First-principles data

Crystal & Symmetry & Case & Theory & Remark & Result \\
\hline
orthorhombic Ga$_{4}$AlSb$_{5}$ & No. 22 & - & HISS & - & DOS within ~0.4 eV of E$_{F}$ 0.325 states/eV per atom \\
triclinic Pb$_{2}$HIO$_{6}$ & No. 1 & - & r²SCAN & - & hole mass 16° off [011] 0.92 m0; hole mass 4° off [01−1] 2.4 m0; m* of holes at 16° from the normal to (100) 4.3 m0 \\
monoclinic Pt$_{8}$ZnAl$_{2}$ & No. 12 & - & r²SCAN & - & DOS at E$_{F}$ 0.62 per eV per atom \\
orthorhombic B$_{5}$N$_{4}$As & No. 44 & - & vdW-DF3-opt1 & doubtful: it includes the strain energy of another functional's geometry & formation energy from the elements -0.72 eV/atom \\
orthorhombic ZrTaB$_{2}$ & No. 38 & - & r²SCAN & - & lightness (L*) 74; CIE a* 1; yellowness (b*) 6; chroma C* 6 \\
rhombohedral SrCr$_{2}$SnO$_{6}$ & No. 146 & at 300 K & r²SCAN+U & - & lattice thermal conductivity 11 W/(m·K); lattice thermal conductivity without isotope scattering 11 W/(m·K); lattice thermal conductivity at a grain size of 100 nm 5.1 W/(m·K); thermal diffusivity due to phonons 4.1 mm²/s; volumetric heat capacity at constant volume 2.74 MJ/(m³ K); heat-capacity-weighted anharmonic linewidth-to-frequency ratio in percent 1.3 \\
orthorhombic Tl$_{2}$TiS$_{4}$ & No. 61 & - & r²SCAN+rVV10 & - & computed VBM–CBM gap 1.42 eV \\
orthorhombic MgZrIn & No. 38 & - & r²SCAN & - & interband part of Im ε(ω) at a photon energy of 0.5 eV 53; interband part of Im ε(ω) at a photon energy of 0.75 eV 36; interband part of Im ε(ω) at a photon energy of 1 eV 30; interband part of Im ε(ω) at a photon energy of 1.25 eV 23; interband part of Im ε(ω) at a photon energy of 1.5 eV 18; interband part of Im ε(ω) at a photon energy of 2 eV 17 \\